With r2SCAN, we obtain for LiZnPO4·H2O [Pna2_1, #33] a frequency of the strongest Raman-active phonon of 3579 cm^-1, an area % of the strongest Raman peak of 19, a Raman scattering efficiency of the most intense mode of 33 ×10⁻⁹ per cm per sr, a Raman scattering efficiency dS/dΩ summed over all modes of 170 ×10⁻⁹ per cm per sr and a mean optical dielectric constant of 2.46.
Calculations on BaBiO2(NO3) [Cm] with r2SCAN yield a frequency of the strongest Raman-active phonon of 158 cm^-1, an area % of the strongest Raman peak of 11, a Raman scattering efficiency of the most intense mode of 110 ×10⁻⁹ per cm per sr, a Raman scattering efficiency dS/dΩ summed over all modes of 1000 ×10⁻⁹ per cm per sr and a mean optical dielectric constant of 3.38.
Calculations on SrAg2F8 [I422] with r2SCAN yield a frequency of the strongest Raman-active phonon of 529 cm^-1, an area % of the strongest Raman peak of 46, a Raman scattering efficiency of the most intense mode of 330 ×10⁻⁹ per cm per sr, a Raman scattering efficiency dS/dΩ summed over all modes of 730 ×10⁻⁹ per cm per sr and a mean optical dielectric constant of 2.54.
Calculations on MgZn3O4 [Cm] with r2SCAN yield a frequency of the strongest Raman-active phonon of 542 cm^-1, an area % of the strongest Raman peak of 13, a Raman scattering efficiency of the most intense mode of 7.8 ×10⁻⁹ per cm per sr, a Raman scattering efficiency dS/dΩ summed over all modes of 59 ×10⁻⁹ per cm per sr and a mean optical dielectric constant of 3.81.
Calculations on BaZnP2O7 [P-1, #2] with r2SCAN yield a frequency of the strongest Raman-active phonon of 1045 cm^-1, an area % of the strongest Raman peak of 15, a Raman scattering efficiency of the most intense mode of 29 ×10⁻⁹ per cm per sr, a Raman scattering efficiency dS/dΩ summed over all modes of 190 ×10⁻⁹ per cm per sr and a mean optical dielectric constant of 2.84.
Calculations on ZnAl2GeN4 [I-42m, #121] with r2SCAN yield a frequency of the strongest Raman-active phonon of 747 cm^-1, an area % of the strongest Raman peak of 48, a Raman scattering efficiency of the most intense mode of 93 ×10⁻⁹ per cm per sr, a Raman scattering efficiency dS/dΩ summed over all modes of 200 ×10⁻⁹ per cm per sr and a mean optical dielectric constant of 4.86.
With r2SCAN+rVV10 and r2SCAN, we obtain for LiClO4·3H2O [P6_3mc, #186] a frequency of the strongest Raman-active phonon of 943 cm^-1, an area % of the strongest Raman peak of 29, a Raman scattering efficiency of the most intense mode of 84 ×10⁻⁹ per cm per sr, a Raman scattering efficiency dS/dΩ summed over all modes of 280 ×10⁻⁹ per cm per sr and a mean optical dielectric constant of 2.27.
Calculations on wurtzite AlSb with r2SCAN+rVV10 and r2SCAN yield a frequency of the strongest Raman-active phonon of 316 cm^-1, an area % of the strongest Raman peak of 44, a Raman scattering efficiency of the most intense mode of 420 ×10⁻⁹ per cm per sr, a Raman scattering efficiency dS/dΩ summed over all modes of 960 ×10⁻⁹ per cm per sr and a mean optical dielectric constant of 10.00. As measured, AlSb (cubic, F-43m) has an electronic permittivity of 9.88.
Calculations on La2Bi4O9 [C2] with r2SCAN yield a frequency of the strongest Raman-active phonon of 595 cm^-1, an area % of the strongest Raman peak of 11, a Raman scattering efficiency of the most intense mode of 350 ×10⁻⁹ per cm per sr, a Raman scattering efficiency dS/dΩ summed over all modes of 3200 ×10⁻⁹ per cm per sr and a mean optical dielectric constant of 5.50.
Calculations on bertrandite Be4Si2O7(OH)2 with r2SCAN yield a frequency of the strongest Raman-active phonon of 3686 cm^-1, an area % of the strongest Raman peak of 20, a Raman scattering efficiency of the most intense mode of 18 ×10⁻⁹ per cm per sr, a Raman scattering efficiency dS/dΩ summed over all modes of 91 ×10⁻⁹ per cm per sr and a mean optical dielectric constant of 2.57.
Calculations on K2NiF4-type Ba2ZrO4 with r2SCAN yield a frequency of the strongest Raman-active phonon of 533 cm^-1, an area % of the strongest Raman peak of 42, a Raman scattering efficiency of the most intense mode of 55 ×10⁻⁹ per cm per sr, a Raman scattering efficiency dS/dΩ summed over all modes of 130 ×10⁻⁹ per cm per sr and a mean optical dielectric constant of 4.15.
Calculations on Ag2HfTeO6 [R3, #146] with r2SCAN yield a frequency of the strongest Raman-active phonon of 626 cm^-1, an area % of the strongest Raman peak of 52, a Raman scattering efficiency of the most intense mode of 1900 ×10⁻⁹ per cm per sr, a Raman scattering efficiency dS/dΩ summed over all modes of 3600 ×10⁻⁹ per cm per sr and a mean optical dielectric constant of 4.43.
With r2SCAN, we obtain for BaB4S7 [Pmn21] a frequency of the strongest Raman-active phonon of 348 cm^-1, an area % of the strongest Raman peak of 10, a Raman scattering efficiency of the most intense mode of 97 ×10⁻⁹ per cm per sr, a Raman scattering efficiency dS/dΩ summed over all modes of 1000 ×10⁻⁹ per cm per sr and a mean optical dielectric constant of 5.94.
With r2SCAN+rVV10 and r2SCAN, we obtain for Sr3As4 [Fdd2, #43] a frequency of the strongest Raman-active phonon of 188 cm^-1, an area % of the strongest Raman peak of 26, a Raman scattering efficiency of the most intense mode of 15000 ×10⁻⁹ per cm per sr, a Raman scattering efficiency dS/dΩ summed over all modes of 56000 ×10⁻⁹ per cm per sr and a mean optical dielectric constant of 9.70.
Calculations on rhombohedral perovskite BiAlO3 with r2SCAN yield a frequency of the strongest Raman-active phonon of 127 cm^-1, an area % of the strongest Raman peak of 38, a Raman scattering efficiency of the most intense mode of 940 ×10⁻⁹ per cm per sr, a Raman scattering efficiency dS/dΩ summed over all modes of 2500 ×10⁻⁹ per cm per sr and a mean optical dielectric constant of 5.43.
With r2SCAN, we obtain for InSb4F13 [I-4, #82] a frequency of the strongest Raman-active phonon of 532 cm^-1, an area % of the strongest Raman peak of 25, a Raman scattering efficiency of the most intense mode of 120 ×10⁻⁹ per cm per sr, a Raman scattering efficiency dS/dΩ summed over all modes of 490 ×10⁻⁹ per cm per sr and a mean optical dielectric constant of 2.86.
Calculations on ZnIn2Se3S [P1, #1] with r2SCAN+rVV10 and r2SCAN yield a frequency of the strongest Raman-active phonon of 152 cm^-1, an area % of the strongest Raman peak of 45, a Raman scattering efficiency of the most intense mode of 3200 ×10⁻⁹ per cm per sr, a Raman scattering efficiency dS/dΩ summed over all modes of 7100 ×10⁻⁹ per cm per sr and a mean optical dielectric constant of 6.55.
With r2SCAN, we obtain for CaAgRhF6 [P4_2nm, #102] a frequency of the strongest Raman-active phonon of 528 cm^-1, an area % of the strongest Raman peak of 40, a Raman scattering efficiency of the most intense mode of 880 ×10⁻⁹ per cm per sr, a Raman scattering efficiency dS/dΩ summed over all modes of 2200 ×10⁻⁹ per cm per sr and a mean optical dielectric constant of 2.87.
With r2SCAN+rVV10 and r2SCAN, we obtain for V2O5 [Pnma, #62] a frequency of the strongest Raman-active phonon of 144 cm^-1, an area % of the strongest Raman peak of 26, a Raman scattering efficiency of the most intense mode of 1700 ×10⁻⁹ per cm per sr, a Raman scattering efficiency dS/dΩ summed over all modes of 6600 ×10⁻⁹ per cm per sr and a mean optical dielectric constant of 4.86. Measurements on V2O5 (Pmmn) find an electronic permittivity of 4.
Calculations on KSn4(PO4)3 [R3c, #161] with r2SCAN yield a frequency of the strongest Raman-active phonon of 124 cm^-1, an area % of the strongest Raman peak of 18, a Raman scattering efficiency of the most intense mode of 110 ×10⁻⁹ per cm per sr, a Raman scattering efficiency dS/dΩ summed over all modes of 620 ×10⁻⁹ per cm per sr and a mean optical dielectric constant of 3.28.